Ba₂RhAu₃In₄ (P-4m2) was studied in r2SCAN, where its N(E_F) with SOC equals 0.54 per eV per atom.

The Mössbauer signal from 121Sb nuclei in NiSbP (P2₁/c) was studied in r2SCAN, where its chemical isomer shift of antimony with respect to InSb equals -0.94 mm/s, its e²qQ for Sb equals -3.25 mm/s, its EFG tensor eigenvalue V_zz for Sb equals 7.41 ×10²¹ V/m² and its η_Q(Sb) equals 0.65.

A hydrogen interstitial defect in KBaYSi₂O₇ (P2₁/c) was studied in HSE06, where its (1-/1+) level relative to the valence band maximum equals 4.06 eV and its (1-/1+) level's depth below the conduction band minimum equals 2.43 eV.

Within r2SCAN+rVV10 with HSE06 band edges, nitrogen on the selenium site in La₂CuGaSe₅ (Cmc2₁) (on the 4a site, fractional coordinates 0, 0.29, 0.03) is found to have a no. of unpaired electrons for defect charge 0 of 1 and a no. of unpaired electrons for defect charge -1 of 0.00.

Within r2SCAN+rVV10, La4SiAsSe2 (P2/m) is found to have a La 5d PDOS at E_F (states/eV/La atom) of 0.40, a La 4f PDOS at E_F (states/eV/La atom) of 0.058, a Si 3p PDOS at E_F (states/eV/Si atom) of 0.13, an As 4s PDOS at E_F (states/eV/As atom) of 0.001, an As 4p PDOS at E_F (states/eV/As atom) of 0.053 and a Se 4p PDOS at E_F (states/eV/Se atom) of 0.047.

Within r2SCAN, Ti₄Mn₃Au (P4/mmm) is found to have a Curie transition temperature of 632 K, a T_MF of 927 K and a Weiss constant θ of 926 K.

A neutral molybdenum monovacancy in NbV₂Mo (P4/mmm) (supercell size: 32 atoms, reference: pure elements) was studied in r2SCAN, where its E_form equals 3.4 eV.

Within HSE06 + spin-orbit coupling, hole carriers in collinsite (Ca₂Mg(PO₄)₂·2H₂O) is found to have a Seebeck coefficient (1e+18 cm⁻³ doping, 300 K) of 650 μV K⁻¹, a Seebeck coefficient (1e+19 cm⁻³ doping, 300 K) of 452 μV K⁻¹, a Seebeck coefficient (1e+20 cm⁻³ doping, 300 K) of 259 μV K⁻¹ and a Seebeck coefficient (1e+21 cm⁻³ doping, 300 K) of 98 μV K⁻¹.